First-principles data

Within PBE, manganese gallium aluminum germanide (Mn₄Ga₆Al₇Ge₄) (space group F4̄3m) is found to have a unit-cell volume (84 atoms) of 1338 Å³ and a volume per atom of 15.93 Å³. Within MACE-MPA-0 (machine-learned potential), Mn3W3Si2 (space group R32) is found to have a unit-cell volume (hexagonal axes) of 314.4 Å³, a number of atoms in the cell of 24 and a volume per atom of 13.10 Å³. Hf₃Pd₂Zn intermetallic (space group P4mm) was studied in PBEsol, where its unit-cell volume (6 atoms) equals 105.2 Å³. BaMgO₈Si₂Zn₂ (space group P3̄) was studied in PBEsol, where its unit-cell volume equals 162.1 Å³ and its number of atoms in the cell equals 14. lithium thallium telluride (LiTlTe₂) (space group I4̄2d) was studied in PET-MAD-S 1.6 (machine-learned potential), where its unit-cell volume (Z = 4) equals 544.7 Å³ and its volume per atom equals 34.04 Å³. fluorite zirconium dioxide was studied in revPBE, where its unit-cell volume (Z = 4) equals 134.8 Å³ and its volume per atom equals 11.23 Å³. Within SevenNet-l3i5 (machine-learned potential), Au₂Bi₂O₂SSe (space group Imma) is found to have a unit-cell volume of 615.1 Å³, a number of formula units Z of 4 and a volume per atom of 19.22 Å³. Within HSE06, Ge₃Si₅ (space group R3m) is found to have a unit-cell volume (hexagonal axes) of 505.3 Å³ and a number of atoms in the cell of 24. BiI₂PSr₄ (space group P2/m) was studied in r2SCAN+rVV10, where its unit-cell volume equals 297.8 Å³ and its number of atoms in the cell equals 8. Rh₂FeSn intermetallic (space group Fm3̄m) was studied in PBEsol, where its unit-cell volume equals 234.9 Å³ and its number of atoms in the cell equals 16. Within PBEsol, NpAlGa intermetallic (space group P6/mmm) is found to have a unit-cell volume (12 atoms) of 215.8 Å³. Within r2SCAN, C₃HfSi₂ (space group Imm2) is found to have a unit-cell volume of 143.9 Å³ and a number of formula units Z of 2. NdThPd6 (space group P4/mmm) was studied in r2SCAN, where its unit-cell volume equals 145.6 Å³, its number of formula units Z equals 1 and its volume per atom equals 18.20 Å³. scandium gallium boride (ScGa₃B₃) (space group R3m) was studied in PET-OMat-S (machine-learned potential), where its unit-cell volume (hexagonal axes, Z = 3) equals 352.4 Å³. copper germanium sulfide (space group Imm2) was studied in HSEsol, where its unit-cell volume (12 atoms) equals 215.5 Å³. ScSi2TaO8 (space group I-4m2) was studied in PBEsol, where its unit-cell volume equals 249.1 Å³ and its number of formula units Z equals 2. PtCu₅ intermetallic (space group P2/m) was studied in PBEsol, where its unit-cell volume equals 72.62 Å³ and its number of atoms in the cell equals 6. Within r2SCAN, Bi₃Cl₁₆Li₃PbZn (space group P4̄) is found to have a unit-cell volume (24 atoms) of 584.2 Å³. La3Co7Ni2 (space group R-3m) was studied in r2SCAN, where its unit-cell volume (hexagonal axes) equals 559.8 Å³ and its number of atoms in the cell equals 36. sodium lanthanum zirconium nitride (NaLa₇Zr₆N₁₄) (space group R3̄) was studied in r2SCAN, where its unit-cell volume (hexagonal axes, 84 atoms) equals 1248 Å³. BaSn₂ intermetallic (space group R3̄m) was studied in r2SCAN, where its unit-cell volume (hexagonal axes, Z = 3) equals 342.7 Å³. Within PET-OMat-S (machine-learned potential), NiAg₈ intermetallic (space group I4/mmm) is found to have a unit-cell volume of 305.8 Å³ and a number of atoms in the cell of 18. Ag₅CuSn₂ intermetallic (space group Pmm2) was studied in PBE, where its unit-cell volume equals 149.5 Å³ and its number of formula units Z equals 1. Within HSE06, Ta2PtAg3 (space group R-3m) is found to have a unit-cell volume (hexagonal axes, 18 atoms) of 309.7 Å³. Ti₂Pt₂CoCu₃ intermetallic (space group Pm) was studied in r2SCAN, where its unit-cell volume (Z = 1) equals 106.1 Å³. Mo₃In intermetallic (space group Pm3̄n) was studied in r2SCAN, where its unit-cell volume (8 atoms) equals 132.4 Å³ and its volume per atom equals 16.55 Å³. Within r2SCAN+rVV10, bismuth scandium sulfide (BiScS₂) (space group P2/c) is found to have a unit-cell volume of 195.3 Å³ and a number of atoms in the cell of 8. Within r2SCAN, La₈O₂₆PbSi₆Sr (space group P3) is found to have a unit-cell volume of 593.9 Å³ and a number of atoms in the cell of 42. Within LAK, LuScAsTe (space group R3m) is found to have a unit-cell volume (hexagonal axes) of 298.5 Å³ and a number of atoms in the cell of 12. Within optB88-vdW, GeO₈Si₂Sn (space group Cmmm) is found to have a unit-cell volume (24 atoms) of 226.9 Å³. Cs₂KO₈Rb₃Ta₂ (space group P1) was studied in PBE0, where its unit-cell volume equals 373.6 Å³ and its number of atoms in the cell equals 16. Within r2SCAN, CrAgAl₂ intermetallic (space group Fm3̄m) is found to have a unit-cell volume (16 atoms) of 250.2 Å³.